Calculated properties

Calculations on Mg2ScSbN4 in Pmn21 with G0W0+BSE yield a real part of the complex refractive index at 589 nm with excitonic effects of 2.432.
Calculations on calcium hafnate in #167 with HSE06+BSE yield a real part of the complex refractive index at 589 nm with excitonic effects of 2.112.